Calculations on Fm-3m Co2FeSi(110) on R-3m Ba3V2O8(01-12) with r2SCAN+rVV10 yield a shortest nearest-neighbour distance across the interface of 1.96 Å and a dipole potential step across the interface of 2.41 eV.
Calculations on AgCN4H4 in P-1, No. 2 with r2SCAN+rVV10 yield a max. phonon frequency of 3473 1/cm, a highest longitudinal-optic mode frequency at the Brillouin zone centre of 3473 1/cm, an average phonon wavenumber of 1035 1/cm, a θD (from mean phonon frequency) of 1985 K, a largest gap in the vibrational density of states (VDOS) of 816 1/cm and a zero-point vibrational energy (ZPVE) of 192.5 meV atom⁻¹.